[r²SCAN+U] Sr3VO5 (Pnma): maximum local magnetic moment = 0.69 Bohr magnetons, magnetic polarization J = 0.00 T, energetic preference for ferromagnetism over the lowest-lying alternative ordering = -2 meV per magnetic atom
[DFT-r2SCAN] CrO6RuSr2 (R-3): maximum local magnetic moment = 2.15 Bohr magnetons, magnetic polarization J = 0.00 T, energetic preference for ferromagnetism over the lowest-lying alternative ordering = -287 meV per magnetic atom
[DFT-r2SCAN] LiMn3O6 (C2/m): maximum local magnetic moment = 3.25 Bohr magnetons, magnetic polarization J = 0.00 T, energetic preference for ferromagnetism over the lowest-lying alternative ordering = -28 meV per magnetic atom
[DFT-r2SCAN] O4RuTl (P21/c): maximum local magnetic moment = 1.24 Bohr magnetons, magnetic polarization J = 0.00 T, energetic preference for ferromagnetism over the lowest-lying alternative ordering = -199 meV per magnetic atom
[r²SCAN+U] maricite-type NaNiO4P: maximum local magnetic moment = 1.72 Bohr magnetons, magnetic polarization J = 0.00 T, energetic preference for ferromagnetism over the lowest-lying alternative ordering = -5 meV per magnetic atom
[DFT-r2SCAN] CsO3 (P21/c) (remark: the magnetic order is undecided): maximum local magnetic moment = 0.29 Bohr magnetons, magnetic polarization J = 0.00 T, energetic preference for ferromagnetism over the lowest-lying alternative ordering = 0.0 meV per magnetic atom
[DFT-PBEsol] BiSn2Sr5 (I4/mcm) (remark: the magnetic order is undecided): maximum local magnetic moment = 0.02 Bohr magnetons, magnetic polarization J = 0.01 T, Fermi-level spin polarization magnitude = 9 %
[LAK] O4RuSb (I41md): maximum local magnetic moment = 0.61 Bohr magnetons, magnetic polarization J = 0.00 T, energetic preference for ferromagnetism over the lowest-lying alternative ordering = -13 meV per magnetic atom